DFT results

formula & space group & theory & remark & result \\
\hline
amorphous Fe74Si13B9Zr3Cu1 & - & r2SCAN meta-GGA & a learned potential made the glass & harmonic specific heat at 100 K 0.238 J/(g K); harmonic specific heat at 150 K 0.335 J/(g K); harmonic specific heat at 200 K 0.391 J/(g K); harmonic specific heat at 250 K 0.424 J/(g K); harmonic specific heat at 300 K 0.446 J/(g K); harmonic specific heat at 400 K 0.470 J/(g K) \\
MgK₂Cl₂I₂ & I4/mmm & DFT (PBEsol) & - & harmonic mean of the directional hole effective masses 1.026 m₀; polycrystalline shear modulus in the Voigt-Reuss-Hill approximation 9.51 GPa; Hill Young's modulus EH 24.39 GPa; C11 40.59 GPa; C12 14.68 GPa; C13 8.17 GPa \\